DFT results

Q: What does r2SCAN+SOC give for free holes in Ba<sub>2</sub>O<sub>7</sub>V<sub>2</sub> (P-1) (remark: The holes are so heavy that they may hop rather than move in bands, which the calculation assumes)?
A: The Seebeck coefficient (1e+18 cm⁻³ doping, 900 K) is 820 uV/K, the Seebeck coefficient (1e+19 cm⁻³ doping, 900 K) is 622 uV/K, the Seebeck coefficient (1e+20 cm⁻³ doping, 900 K) is 424 uV/K and the Seebeck coefficient (1e+21 cm⁻³ doping, 900 K) is 226 uV/K.